| Crystal | Space group | System | Theory | Remark | Result |
|---|---|---|---|---|---|
| Fe2Pd3Cu | P4/mmm | on the lattice of Fe2Pd3Au | r2SCAN+rVV10 | - | electronic density of states near the Fermi level (within about 0.2 eV) 0.663 states/eV per atom; spin polarization ratio near the Fermi energy -58.29 %; largest local magnetic moment (spin contribution) 3.359 μ_B |
| Ba4RhP | C2/m | -1.6% biaxial strain in the (001) plane | DFT (PBEsol) | - | electronic density of states near the Fermi level (within about 0.2 eV) 0.774 states/eV per atom; strain energy E_s 1.747 meV atom⁻¹; half-trace of the in-plane stress tensor (compression negative) -0.349 GPa |
| Nb2MoRu4Ag | P4/mmm | -3% biaxial strain in the (001) plane | r2SCAN meta-GGA | - | electronic density of states near the Fermi level (within about 0.2 eV) 0.789 states/eV per atom; half-trace of the in-plane stress tensor (compression negative) -2.846 GPa |
| PtCuAl | P-3m1 | - | DFT (PBEsol) | - | electronic density of states near the Fermi level (within about 0.2 eV) 0.309 states/eV per atom; c11 272.8 GPa; c12 159.0 GPa; c13 103.4 GPa; c33 297.2 GPa; c44 29.85 GPa |
| hafnium monoboride (0 0 1) | Cmcm | 11.2 Å film | HSEsol | - | electronic density of states near the Fermi level (within about 0.2 eV) 0.394 states/eV per atom |
| TiRuCN | R3m | - | DFT (PBEsol) | - | electronic density of states near the Fermi level (within about 0.2 eV) 0.688 states/eV per atom; average band velocity magnitude at E_F 2.342 10⁵ m/s |
| FeRhCoGa | F-43m | - | DFT (PBEsol) | - | electronic density of states near the Fermi level (within about 0.2 eV) 0.620 states/eV per atom; average band velocity magnitude at E_F 3.116 10⁵ m/s; spin polarization ratio near the Fermi energy -31.10 %; modulus of rigidity (Hill average) 67.88 GPa; VRH Young's modulus 183.9 GPa; c11 248.7 GPa |
| Co2NiAl4 | R3m | (11-20) surface, 5.4 Å film | HSE06 hybrid DFT | - | electronic density of states near the Fermi level (within about 0.2 eV) 0.228 states/eV per atom; spin polarization ratio near the Fermi energy 23.96 %; largest local magnetic moment (spin contribution) 1.815 μ_B |
| Co2RhAl3 | P4/mmm | - | r2SCAN meta-GGA | - | electronic density of states near the Fermi level (within about 0.2 eV) 0.289 states/eV per atom; spin polarization ratio near the Fermi energy 40.45 %; largest local magnetic moment (spin contribution) 0.436 μ_B |
| gamma′-TiCo3 | - | -3.6% biaxial strain in the (111) plane | r2SCAN+rVV10 | doubtful | electronic density of states near the Fermi level (within about 0.2 eV) 0.811 states/eV per atom; average band velocity magnitude at E_F 2.909 10⁵ m/s; spin polarization ratio near the Fermi energy -91.13 %; largest local magnetic moment (spin contribution) 1.212 μ_B |
| Cu6Al | R-3m | - | WC | - | electronic density of states near the Fermi level (within about 0.2 eV) 0.302 states/eV per atom |
| Nb2TaMo2 | I4/mmm | - | LAK | - | electronic density of states near the Fermi level (within about 0.2 eV) 0.832 states/eV per atom |
| RuCu2Al3 | P-3m1 | - | HSE03+SOC | - | electronic density of states near the Fermi level (within about 0.2 eV) 0.269 states/eV per atom |
| SrPb4 | I4/mmm | - | WC | - | electronic density of states near the Fermi level (within about 0.2 eV) 0.405 states/eV per atom |
| SrMgZn2Ge2 (11-20) | P-3m1 | 6.4 Å film | HSE12s | - | electronic density of states near the Fermi level (within about 0.2 eV) 0.398 states/eV per atom |
| MoTeS4 | P2/m | +3% biaxial strain in the (100) plane, other dimensions held | PBEsol+SOC | - | electronic density of states near the Fermi level (within about 0.2 eV) 0.346 states/eV per atom; largest local magnetic moment (spin contribution) 1.670 μ_B; max. abs. orbital moment on a single atom 0.054 μ_B |
| Pt4GeTe5 | R-3m | - | rMS-RPBEl | - | electronic density of states near the Fermi level (within about 0.2 eV) 0.453 states/eV per atom |
| In2Al (0 0 1) | C2/c | 6.7 Å film | r2SCAN+D3(BJ)-ATM+SOC | - | electronic density of states near the Fermi level (within about 0.2 eV) 0.388 states/eV per atom |
| NbMnAs | P-62m | - | HISS | not the ground state | electronic density of states near the Fermi level (within about 0.2 eV) 0.336 states/eV per atom; spin polarization ratio near the Fermi energy -6.03 %; largest local magnetic moment (spin contribution) 3.844 μ_B |
| ZrV2Te4 | C2/m | on the lattice of TiV2Te4 | r2SCAN meta-GGA | - | electronic density of states near the Fermi level (within about 0.2 eV) 0.552 states/eV per atom; spin polarization ratio near the Fermi energy 48.66 %; largest local magnetic moment (spin contribution) 1.954 μ_B |
| Cu2Al | I4/mmm | - | WC | - | electronic density of states near the Fermi level (within about 0.2 eV) 0.235 states/eV per atom; average band velocity magnitude at E_F 10.41 10⁵ m/s |
| MoAg | R-3m | - | HSE06 hybrid DFT | - | electronic density of states near the Fermi level (within about 0.2 eV) 0.545 states/eV per atom; average band velocity magnitude at E_F 8.489 10⁵ m/s |
| SrYMg4Pt2 | Amm2 | +2% uniaxial strain along [100] | r2SCAN+SOC | - | electronic density of states near the Fermi level (within about 0.2 eV) 0.522 states/eV per atom |
| Ta4Pt3 | P6/mmm | on the lattice of Ta4Co3 | MS-PBEl | doubtful | electronic density of states near the Fermi level (within about 0.2 eV) 0.436 states/eV per atom |